First-principles data

formula & symmetry & case & functional & remark & result \\
\hline
monoclinic Ba$_2$VO$_4$ & P2$_1$/c & (001) slab, terminated by Ba over O & r2SCAN+U & The ionisation energy lies outside the usual range, so it may be wrong & sphere-integrated magnetisation of the outermost vanadium atoms 0.67 Bohr magnetons \\
tetragonal Li$_6$TaNbTe$_8$ & P$\bar{4}$m2 & - & HSE06 hybrid DFT & - & calculated VBM–CBM gap 2.26 eV \\
monoclinic Cu$_2$Ga$_2$W$_3$MoO$_{16}$ & Pc & - & HSE06 hybrid DFT & - & magnetic moment 0.00 Bohr magnetons per atom \\
DyRh2B2C & I4/mmm & - & r2SCAN meta-GGA & - & ρλ along the worst axis 15.2 ×10⁻¹⁶ Ω m² \\
tetragonal ScVGe & P4/nmm & - & r2SCAN meta-GGA & - & average Sc Bader charge 1.48 e; average V Bader charge 0.50 e; average Ge Bader charge -1.97 e \\
trigonal VCrGaC & P3m1 & P3m1 ordering, 17% unlike pairs & OFR2 & - & DOS near E$_F$ (about ±0.4 eV) 0.750 states/eV per atom \\
La2MgCo4 & Cmmm & double counting: fixed, kelvin: 600 & PBEsol+DMFT at 600 K with a fixed double counting, paramagnetic & - & charge gap of the paramagnetic DMFT solution 0.0 eV; mass enhancement m*/m from DFT+DMFT 2.00; DMFT-calculated electronic heat capacity coefficient per f.u. 62.8 mJ/(mol K²); largest dynamically screened local magnetic moment along a single axis in the paramagnetic phase (DMFT) 0.80 Bohr magnetons; highest DMFT-calculated instantaneous local moment along the quantization axis 1.64 Bohr magnetons \\
rhombohedral KClF$_2$ & R$\bar{3}$m & - & r2SCAN meta-GGA & - & E$_f$ -1.81 eV atom⁻¹ \\